| Compound | Space group | System | Functional | Remark | Result |
|---|---|---|---|---|---|
| substitutional S on the Si site at the type-B CoSi₂/Si(111) interface | - | 1.95×10¹⁴ per cm² | r2SCAN | the contact is strongly strained; a lone dopant may differ; an idealized interface; this method failed its lab check | E(Co site, bulk CoSi₂) − E(main interface site) 1.67 eV; E(Si site, bulk CoSi₂) − E(main interface site) 1.72 eV |
| orthorhombic ScHf₃N₄ | Cmmm | - | r2SCAN | - | polarization contrast in reflectance at 633 nm 1 points; mean interband contribution to Im ε between 800 and 2500 nm 6.9; average 700–1350 nm optical absorption per particle volume for a small spherical nanoparticle in water 0.73 μm² per μm³; average 400–700 nm optical absorption per particle volume for a small spherical nanoparticle in water 65.2 μm² per μm³ |
| tetragonal YCrO₄ | I4₁/amd | - | rVV10 | - | E_f -2.83 eV/atom |
| hexagonal Gd2O2S | P-3m1 | at 300 K | r2SCAN | - | a-axis lattice thermal conductivity of a single 100 nm grain 9.3 W/mK; intragrain lattice thermal conductivity along b for a grain size of 100 nm 9.3 W/mK; c-axis lattice thermal conductivity of a single 100 nm grain 4.8 W/mK |
| orthorhombic PdCu₂Au₂ | Cmc2₁ | - | r2SCAN | - | Re(ε) at 633 nm -8.6; imaginary dielectric function ε2(633 nm) 16 |
| Mn4FeAl5 | P4/mmm | - | r2SCAN | - | net spin moment 0.00 μ_B/atom |
| hexagonal Ti₄InBiN₂ | P6̄m2 | (112̄0)-oriented surface, 6.4 Å film | PBEsol | - | density of states within about 0.2 eV of the Fermi energy 0.702 states/eV per atom |
| Ruddlesden-Popper Ba₂SnO₄ | I4/mmm | potassium substituting for barium | r²SCAN with HSE06 band edges | further charges may be stable | no. of unpaired electrons for defect charge 0 1; no. of unpaired electrons for defect charge -1 0.00 |
| orthorhombic La₆CuIn₃ | Pnnm | - | r2SCAN | - | average Bader volume of La 27.7 Å^3; average Bader volume of Cu 26.8 Å^3; average Bader volume of In 41.0 Å^3 |
| AuGaClBr3 | P1 | - | PBEsol | - | calculated direct band gap 3.045 eV |
| trigonal ScZrCS | P3̄m1 | - | r2SCAN | - | volume per atom 15.4 Å³/atom |
| monoclinic YSc₃O₆ | P2₁/m | - | r2SCAN | - | electron-phonon contribution to the band gap temperature coefficient at 300 K (fixed lattice) -0.25 meV/K; constant-volume zero-point band-gap renormalisation -400 meV; electron-phonon renormalization of the band gap at 300 K (fixed lattice) -425 meV |
| Sr2BiFeO6 | Fm-3m | - | r²SCAN+U | - | E_f -2.15 eV/atom |
| orthorhombic TlSrInTe₃ | Cmcm | - | r²SCAN+rVV10 | - | E_above_hull 66 meV per atom; cohesive energy Ec 3.34 eV/atom; density 6.04 g/cm³; formation energy with SOC -0.904 eV/atom |
| tetragonal Cs₂PbICl₃ | I4mm | - | r²SCAN+rVV10 | - | average electron effective mass 0.42 mₑ |
| L12 Pt₃Cd | - | - | r2SCAN | doubtful | average Fermi velocity 4.201 10⁵ m/s |
| CaCu5-type ThCo₅ | - | - | r2SCAN | - | volume dependence of the magnetic moment, ∂ln m/∂ln V 0.85; B 150 GPa |
| gamma-Ni₂SiO₄ | - | (210)-oriented surface | r²SCAN+U | may be polar | surface energy per unit area 1.86 J/m^2 |
| tetragonal SrMg₂AuZn | I4mm | - | r2SCAN | - | elastic stiffness constant C11 60.9 GPa; elastic stiffness constant C12 37.3 GPa; elastic stiffness constant C13 39.4 GPa; elastic stiffness constant C33 77.2 GPa; elastic stiffness constant C44 25.7 GPa; elastic stiffness constant C66 26.1 GPa |
| rhombohedral SrNiCuZn | R3m | - | r2SCAN | - | elastic stiffness constant C11 142 GPa; elastic stiffness constant C12 62.2 GPa; elastic stiffness constant C13 20.5 GPa; elastic stiffness constant C33 98.7 GPa; elastic stiffness constant C44 14.0 GPa; elastic stiffness constant C14 3.0 GPa |
| RbNaInBr3 | P21/m | - | r²SCAN+rVV10 | - | E_above_hull 87 meV per atom; cohesive energy Ec 2.94 eV/atom; density 3.38 g/cm³ |
| zinc-blende ZnO | - | - | r²SCAN with spin–orbit coupling | The undoped crystal's own electrons and holes change the coefficient by 10 μV/K or more up to 10¹⁸ per cm³ at 900 K, and the second set's often at heavier doping and lower temperature too. Those values hang on the gap, and on giving electrons and holes the same relaxation time. r2SCAN usually makes a gap too narrow. HSE06 gives these bands a gap of 2.39 eV | 600 K thermoelectric power (TEP) without doping -710 uV/K; 900 K thermoelectric power (TEP) without doping -447 uV/K |
| trigonal BiSnSbO₆ | P3̄1c | vacant oxygen site | HSE06 | further charges may be stable | E(+2/0) - E_VBM 1.69 eV; E_CBM - E(+2/0) 1.75 eV; E(0/−2) - E_VBM 3.07 eV; E_CBM - E(0/−2) 0.37 eV |
| La4GaSi3 | Pmm2 | - | r2SCAN | - | elastic stiffness constant C44 38.3 GPa; elastic stiffness constant C55 32.2 GPa; elastic stiffness constant C66 68.3 GPa |